Simulation summary

With r²SCAN, we obtain for orthorhombic Hf3AgN (No. 63) a Bader volume averaged over Hf sites of 15.8 Å³, a Bader volume averaged over Ag sites of 25.1 Å³ and a Bader volume averaged over N sites of 12.1 Å³.
With r²SCAN, we obtain for orthorhombic Sc6RhPd5 (No. 65) a Bader volume averaged over Sc sites of 10.8 Å³, a Bader volume averaged over Rh sites of 25.1 Å³ and a Bader volume averaged over Pd sites of 24.4 Å³.
Calculations on tetragonal Tl2CuAuCl6 (No. 139) with r²SCAN+rVV10 yield a Bader volume averaged over Tl sites of 31.3 Å³, a Bader volume averaged over Cu sites of 10.8 Å³, a Bader volume averaged over Au sites of 18.2 Å³ and a Bader volume averaged over Cl sites of 26.1 Å³.
Calculations on cubic CsBC3BrF9 (No. 198) with r²SCAN yield a Bader volume averaged over Cs sites of 37.1 Å³, a Bader volume averaged over B sites of 2.5 Å³, a Bader volume averaged over C sites of 4.9 Å³, a Bader volume averaged over Br sites of 36.5 Å³ and a Bader volume averaged over F sites of 15.5 Å³.
Calculations on orthorhombic SmIrGe2 (No. 71) with r²SCAN yield a Bader volume averaged over Sm sites of 18.0 Å³, a Bader volume averaged over Ir sites of 22.7 Å³ and a Bader volume averaged over Ge sites of 18.5 Å³.
With r²SCAN, we obtain for V9Ga2Sn (Pmmm) a Bader volume averaged over V sites of 12.7 Å³, a Bader volume averaged over Ga sites of 17.8 Å³ and a Bader volume averaged over Sn sites of 22.0 Å³.
With r²SCAN+rVV10, we obtain for orthorhombic BaSr2MgSe4 (No. 63) a Bader volume averaged over Ba sites of 29.2 Å³, a Bader volume averaged over Sr sites of 19.3 Å³, a Bader volume averaged over Mg sites of 6.5 Å³ and a Bader volume averaged over Se sites of 42.3 Å³.
With r²SCAN+rVV10, we obtain for hoernesite (Mg3(AsO4)2·8H2O) a Bader volume averaged over Mg sites of 4.6 Å³, a Bader volume averaged over H sites of 1.7 Å³, a Bader volume averaged over As sites of 7.4 Å³ and a Bader volume averaged over O sites of 15.5 Å³.